First-principles data

According to r2SCAN, monoclinic AlAgRbF6 (C2, monoclinic) (keeping the RbAgGaF6 lattice) has a mean nearest-neighbour (NN) spacing of 1.964 Å and a ⟨d_NN⟩ (Al site, 6-fold coordination) of 1.826 Å.
At the r2SCAN+rVV10 level, NaRe2O2Cl6 (Immm) shows a DOS(E_F) of 0.20 per eV per atom.
At the r2SCAN level, Hf3NiRhPdAl3 (P-6) shows a plasma energy ħω_p of 3.23 eV, a v_F,rms of 4.80 ×10⁵ m/s, a ρλ of 24.6 ×10⁻¹⁶ Ω m², a smallest principal plasma frequency of 1.25 eV, a maximum Drude plasma frequency of 5.31 eV and a product of bulk resistivity and mean free path (ρ_0λ) along the optimal axis of 9.70 ×10⁻¹⁶ Ω m².
According to r2SCAN, orthorhombic KSbNO3F3 (Pbca, orthorhombic) has a density-of-states mass of conduction electrons of 12 m_0, a N_C (300 K) of 1.1e+21 cm^-3, an energy separation to the next conduction band of 0.00 eV, an effective mass (holes) of 4.0 m_0, a hole DOS mass m_dh of 4.7 m_0 and a valence band effective density of states N_v at room temperature of 2.6e+20 cm^-3.